| compound | space group | method | result |
|---|---|---|---|
| La₂YBiSb | Pmc2₁ | r2SCAN | unit-cell volume 326.5 Å³; number of formula units Z 2 |
| Al4BNPAs3 | Cm | LC-ωPBE | conventional cell volume (20 atoms) 347.1 Å³ |
| Ge₃Sn | P6₃mc | PBEsol | conventional cell volume 205.7 Å³; number of formula units Z 2 |
| Mg₂Sn₂SiO₈ | C2/m | MACE-MPA-0 (machine-learned potential) | volume of the unit cell 305.9 Å³; number of atoms in the cell 26; volume per atom 11.77 Å³ |
| NaSr3SbO6 | R-3c | r2SCAN+rVV10 | cell volume (hexagonal axes) 949.1 Å³; number of atoms in the cell 66; volume per atom 14.38 Å³ |
| KNa₃Np₂S₆ | C2/m | r2SCAN | unit cell volume 586.3 Å³; number of formula units Z 2 |
| Ca₂Zn₃Al | Cm | r2SCAN | cell volume V 253.6 Å³; number of atoms in the cell 12 |
| CdBe₄Te₅ | P4̄m2 | r2SCAN+rVV10 | conventional cell volume 491.8 Å³; number of formula units Z 2; volume per atom 24.59 Å³ |